CdIn4P4Se in R3m by r2SCAN and r2SCAN+rVV10 → highest polar LO phonon frequency 339 cm-1
MgBi in C2/m by r2SCAN+rVV10 → resistivity–mean free path product along the worst axis 98.4 ×10⁻¹⁶ Ω m²
rhombohedral BaZn3V2O10H2 in #166, K_Ba defect, in the growth regime where the defect forms most readily by r2SCAN with HSE06 band edges (remark: further charges may be stable; By its imaginary polar vibration the perfect crystal would distort at 0 K, and these numbers are for the undistorted form) → formation energy ΔEf with the Fermi level at the center of the bandgap -0.21 eV
tetragonal InCo5Sc2B2 in #127 by r2SCAN → bulk elastic modulus 170 GPa
monoclinic Al2CdTe2Se2 in #5 by PET-OMat-S (machine-learned potential) → frequency of the lowest Γ-point optical mode (negative values denote imaginary frequencies) 51.02 cm-1
Mg6Ni13Rh3Si7 in R3m, (02-21) surface, no spin by r2SCAN → surface energy per unit area 1.97 J/m2
Zr3AsTe3 in P21/m by r2SCAN+rVV10 → formation energy -1.14 eV per atom
trigonal CmCuZnP2 in #156 by r2SCAN → Im ε_inter at ħω = 0.5 eV 0.43, Im ε_inter at ħω = 0.75 eV 1.4, Im ε_inter at ħω = 1 eV 6.0, Im ε_inter at ħω = 1.25 eV 11, Im ε_inter at ħω = 1.5 eV 12, Im ε_inter at ħω = 2 eV 15
rhombohedral BiYO3 in #148 by r2SCAN → average volume per atom 15.5 Å³/atom
monoclinic Sn5Ga2Ca5 in #12 by r2SCAN → volume-normalised absorption cross-section of a small spherical particle in water over 400–700 nm 17 μm²/μm³, volume-normalised absorption cross-section of a small spherical particle in water over 700–1350 nm 5.3 μm²/μm³
BiInO3 in Pna21, (100) surface, 8.9 Å film by HSE06 → calculated smallest direct gap 3.541 eV
trigonal RuMnBaO6 in #149 by r2SCAN+SOC → anisotropy constant K 0.50 MJ/m³, magnetocrystalline anisotropy energy 0.20 meV per magnetic atom, magnetic polarization J (spin only) 0.09 T
Sb2O2Se in I4/mmm by MACE-MPA-0 (machine-learned potential) → c11 134.4 GPa, c12 86.78 GPa, c13 43.64 GPa, c33 126.9 GPa, c44 -19.29 GPa
cubic Co21MnMoB6 in #216 by r2SCAN → average Bader volume of Mo 13.1 Å^3, average Bader volume of Mn 10.6 Å^3, average Bader volume of Co 10.2 Å^3, average Bader volume of B 7.4 Å^3
NbIrZn in P-62m by PET-OMat-S (machine-learned potential) → Voigt–Reuss–Hill shear modulus 73.22 GPa, polycrystalline Young's modulus (Hill) 195.0 GPa, c11 320.3 GPa, c12 161.8 GPa, c13 121.6 GPa, c33 294.8 GPa
monoclinic Al2Ca3P4 in #15, Al_Ca defect, on the 4e position, fractional coordinates 0, 0.1, 0.25 by r2SCAN with HSE06 band edges → number of unpaired spins in charge state +1 0.00, number of unpaired spins in charge state 0 1, number of unpaired spins in charge state -1 0.00